DFT results

Compound; Symmetry; Method; Remark; Result
Bi₂LiLa; P4/nmm, tetragonal; PBEsol; -; "unit cell volume 217.9 Å³; number of atoms in the cell 8"
In₃Pd₂Y₈La₄; I4/mmm, tetragonal; r²SCAN; -; "volume of the conventional unit cell 1020 Å³; number of formula units Z 2; volume per atom 30.01 Å³"
Bi₃In₄Sb; I4mm, tetragonal; r²SCAN; doubtful: it relaxed to a cell whose proportions differ from the given one's by over 8%; "cell volume V 500.2 Å³; number of formula units Z 2"
La3AuO; Pnma; r²SCAN; -; "volume of the conventional unit cell 510.6 Å³; number of atoms in the cell 20"
NiAg2Cu4; R3m; EAM (force field); -; "unit cell volume (hexagonal axes) 285.8 Å³; number of atoms in the cell 21"
CoCl₂·2H₂O; C2/m, monoclinic; r²SCAN; -; "unit cell volume 219.8 Å³; number of formula units Z 2"
PbTl₂Rh₃; P6̄m2, hexagonal; r²SCAN; -; "volume of the unit cell (Z = 1) 124.5 Å³; volume per atom 20.75 Å³"
Sn₂Al₃RhTi₃; P6̄2m, hexagonal; PBEsol; -; "cell volume V 156.3 Å³; number of atoms in the cell 9"
In₃Pd₂Hf₃; P6̄2m, hexagonal; r²SCAN; -; "unit cell volume 160.1 Å³; number of formula units Z 1"
GeTcO₄; C2/m, monoclinic; r²SCAN; -; unit cell volume (Z = 4) 242.6 Å³
ordered Ga₀.₄Al₀.₆As; Cm, monoclinic; r²SCAN; -; unit cell volume (20 atoms) 456.5 Å³
CuPt₅P; P4/mmm, tetragonal; r²SCAN; -; "volume of the conventional unit cell 103.9 Å³; number of atoms in the cell 7; volume per atom 14.84 Å³"
Pt₃Nb₂; I4/mmm, tetragonal; r²SCAN; -; volume of the conventional unit cell (Z = 2) 159.9 Å³
Ga₃TlSr₂P₄; Cm, monoclinic; SOGGA11; -; "conventional cell volume (20 atoms) 485.6 Å³; volume per atom 24.28 Å³"
SnTl₂As₂O₆; P3̄m1, trigonal; r2SCAN+rVV10; -; "unit-cell volume (Z = 1) 182.5 Å³; volume per atom 16.59 Å³"
Mg₄K₄SbP₃; I4mm, tetragonal; PBEsol; -; "volume of the conventional unit cell 632.5 Å³; number of atoms in the cell 24; volume per atom 26.35 Å³"
Y₄Rb₃Sb₃S₁₂; P1̄, triclinic; r2SCAN+rVV10; -; "unit cell volume 598.6 Å³; number of atoms in the cell 22"
GaMo₂C; R3m, rhombohedral; PET-OMAD-S (machine-learned potential); -; volume of the unit cell (hexagonal axes, Z = 3) 154.9 Å³
GaPt₆Ni; P4/mmm, tetragonal; SevenNet-0 (machine-learned potential); -; "volume of the conventional unit cell 119.6 Å³; number of atoms in the cell 8; volume per atom 14.95 Å³"
Mn16GaGe; C2/m; HSE06; -; "unit cell volume (36 atoms) 383.7 Å³; volume per atom 10.66 Å³"
SnSr₂; Pnma, orthorhombic; HSE06; -; "cell volume 461.2 Å³; number of atoms in the cell 12; volume per atom 38.43 Å³"
Co₂UGe₂; P4/mmm, tetragonal; LDA; -; volume of the conventional unit cell (10 atoms) 147.0 Å³
Cu₂SrTe₂; I4/mmm, tetragonal; HSE06; -; "cell volume 249.1 Å³; number of atoms in the cell 10"
NaYF4; R-3m; PBE; -; "conventional cell volume (hexagonal axes, Z = 3) 257.7 Å³; volume per atom 14.32 Å³"